Calculated properties

Crystal  Space group  Theory  Result
Ga2SnO4  Ama2, orthorhombic  MACE-MPA-0 (machine-learned potential)  unit cell volume (28 atoms) 444.6 Å³
CuNi(OH)2F2  Fdd2  r2SCAN  unit cell volume (Z = 8) 557.4 Å³